Calculated properties

When BaAu4Al8Ge (P4mm) is calculated with DFT (r2SCAN) (remark: metallic, and in good metals electrons carry most of the heat), the ratio of bulk modulus to shear modulus is 1.92, the longitudinal wave speed c<sub>L</sub> is 4.57 km/s, the shear wave velocity is 2.53 km/s, the average elastic wave velocity v<sub>m</sub> is 2.82 km/s, the θ<sub>Debye</sub> is 312 K and the minimum lattice thermal conductivity is 0.74 W m⁻¹ K⁻¹. We ran DFT (r2SCAN) on La2IrSi2 (C2/m) (remark: metallic, and in good metals electrons carry most of the heat) and found that its ratio of bulk modulus to shear modulus is 2.52, its longitudinal wave speed c<sub>L</sub> is 4.13 km/s, its shear wave velocity is 2.11 km/s, its average elastic wave velocity v<sub>m</sub> is 2.36 km/s, its θ<sub>Debye</sub> is 246 K and its minimum lattice thermal conductivity is 0.57 W m⁻¹ K⁻¹. We ran DFT (r2SCAN) on tetragonal TaPd<sub>12</sub>Al<sub>3</sub> (#123) (remark: metallic, and in good metals electrons carry most of the heat) and found that its ratio of bulk modulus to shear modulus is 2.70, its longitudinal wave speed c<sub>L</sub> is 5.09 km/s, its shear wave velocity is 2.53 km/s, its average elastic wave velocity v<sub>m</sub> is 2.84 km/s, its θ<sub>Debye</sub> is 346 K and its minimum lattice thermal conductivity is 0.94 W m⁻¹ K⁻¹. We ran DFT (r2SCAN) on orthorhombic TiPd<sub>2</sub>Au (#59) (remark: metallic, and in good metals electrons carry most of the heat) and found that its ratio of bulk modulus to shear modulus is 3.08, its longitudinal wave speed c<sub>L</sub> is 4.65 km/s, its shear wave velocity is 2.21 km/s, its average elastic wave velocity v<sub>m</sub> is 2.49 km/s, its θ<sub>Debye</sub> is 298 K and its minimum lattice thermal conductivity is 0.81 W m⁻¹ K⁻¹. We ran r²SCAN+rVV10 on CaTiSb2 (R-3m) (remark: metallic, and in good metals electrons carry most of the heat) and found that its ratio of bulk modulus to shear modulus is 1.90, its longitudinal wave speed c<sub>L</sub> is 4.44 km/s, its shear wave velocity is 2.47 km/s, its average elastic wave velocity v<sub>m</sub> is 2.75 km/s, its θ<sub>Debye</sub> is 277 K and its minimum lattice thermal conductivity is 0.60 W m⁻¹ K⁻¹. When tetragonal LaPd<sub>2</sub>ZnAl (#119) is calculated with DFT (r2SCAN) (remark: metallic, and in good metals electrons carry most of the heat), the ratio of bulk modulus to shear modulus is 6.48, the longitudinal wave speed c<sub>L</sub> is 3.99 km/s, the shear wave velocity is 1.43 km/s, the average elastic wave velocity v<sub>m</sub> is 1.62 km/s, the θ<sub>Debye</sub> is 179 K and the minimum lattice thermal conductivity is 0.52 W m⁻¹ K⁻¹. When orthorhombic La<sub>6</sub>Zn<sub>5</sub>Ge (#65) is calculated with DFT (r2SCAN) (remark: metallic, and in good metals electrons carry most of the heat), the ratio of bulk modulus to shear modulus is 2.03, the longitudinal wave speed c<sub>L</sub> is 3.64 km/s, the shear wave velocity is 1.99 km/s, the average elastic wave velocity v<sub>m</sub> is 2.21 km/s, the θ<sub>Debye</sub> is 221 K and the minimum lattice thermal conductivity is 0.48 W m⁻¹ K⁻¹. When monoclinic Ba<sub>2</sub>Zn(BO<sub>3</sub>)<sub>2</sub> (#12) is calculated with DFT (r2SCAN), the ratio of bulk modulus to shear modulus is 2.63, the longitudinal wave speed c<sub>L</sub> is 4.82 km/s, the shear wave velocity is 2.42 km/s, the average elastic wave velocity v<sub>m</sub> is 2.71 km/s, the θ<sub>Debye</sub> is 347 K and the minimum lattice thermal conductivity is 0.99 W m⁻¹ K⁻¹. We ran r²SCAN+rVV10 on tetragonal Ba<sub>2</sub>La<sub>4</sub>Sb<sub>3</sub>N<sub>2</sub> (#139) (remark: metallic, and in good metals electrons carry most of the heat) and found that its ratio of bulk modulus to shear modulus is 1.95, its longitudinal wave speed c<sub>L</sub> is 3.93 km/s, its shear wave velocity is 2.17 km/s, its average elastic wave velocity v<sub>m</sub> is 2.42 km/s, its θ<sub>Debye</sub> is 229 K and its minimum lattice thermal conductivity is 0.47 W m⁻¹ K⁻¹. When Hf2ZnP (P21/m) is calculated with DFT (r2SCAN) (remark: metallic, and in good metals electrons carry most of the heat), the ratio of bulk modulus to shear modulus is 1.76, the longitudinal wave speed c<sub>L</sub> is 4.83 km/s, the shear wave velocity is 2.74 km/s, the average elastic wave velocity v<sub>m</sub> is 3.05 km/s, the θ<sub>Debye</sub> is 354 K and the minimum lattice thermal conductivity is 0.87 W m⁻¹ K⁻¹. We ran DFT (r2SCAN) on Pb2SnO4 (P42/mbc) and found that its ratio of bulk modulus to shear modulus is 3.85, its longitudinal wave speed c<sub>L</sub> is 3.11 km/s, its shear wave velocity is 1.37 km/s, its average elastic wave velocity v<sub>m</sub> is 1.54 km/s, its θ<sub>Debye</sub> is 177 K and its minimum lattice thermal conductivity is 0.48 W m⁻¹ K⁻¹. When ScPd6Al (P4/mmm) is calculated with DFT (r2SCAN) (remark: metallic, and in good metals electrons carry most of the heat), the ratio of bulk modulus to shear modulus is 3.03, the longitudinal wave speed c<sub>L</sub> is 5.00 km/s, the shear wave velocity is 2.40 km/s, the average elastic wave velocity v<sub>m</sub> is 2.69 km/s, the θ<sub>Debye</sub> is 325 K and the minimum lattice thermal conductivity is 0.89 W m⁻¹ K⁻¹. We ran DFT (r2SCAN) on tetragonal La<sub>12</sub>ZrIn<sub>3</sub> (#123) (remark: metallic, and in good metals electrons carry most of the heat) and found that its ratio of bulk modulus to shear modulus is 1.81, its longitudinal wave speed c<sub>L</sub> is 3.05 km/s, its shear wave velocity is 1.72 km/s, its average elastic wave velocity v<sub>m</sub> is 1.91 km/s, its θ<sub>Debye</sub> is 178 K and its minimum lattice thermal conductivity is 0.35 W m⁻¹ K⁻¹. We ran r²SCAN+rVV10 on BaCaCdAs2 (Cmc21) and found that its ratio of bulk modulus to shear modulus is 1.54, its longitudinal wave speed c<sub>L</sub> is 4.11 km/s, its shear wave velocity is 2.43 km/s, its average elastic wave velocity v<sub>m</sub> is 2.69 km/s, its θ<sub>Debye</sub> is 264 K and its minimum lattice thermal conductivity is 0.54 W m⁻¹ K⁻¹. When tetragonal ordered LaGa<sub>0.5</sub>Al<sub>3.5</sub> (#99) is calculated with DFT (r2SCAN) (remark: metallic, and in good metals electrons carry most of the heat), the ratio of bulk modulus to shear modulus is 2.25, the longitudinal wave speed c<sub>L</sub> is 5.27 km/s, the shear wave velocity is 2.78 km/s, the average elastic wave velocity v<sub>m</sub> is 3.11 km/s, the θ<sub>Debye</sub> is 336 K and the minimum lattice thermal conductivity is 0.79 W m⁻¹ K⁻¹. When orthorhombic Ca<sub>2</sub>Rh<sub>2</sub>ZnAl (#72) is calculated with DFT (r2SCAN) (remark: metallic, and in good metals electrons carry most of the heat), the ratio of bulk modulus to shear modulus is 2.38, the longitudinal wave speed c<sub>L</sub> is 4.29 km/s, the shear wave velocity is 2.22 km/s, the average elastic wave velocity v<sub>m</sub> is 2.49 km/s, the θ<sub>Debye</sub> is 273 K and the minimum lattice thermal conductivity is 0.66 W m⁻¹ K⁻¹.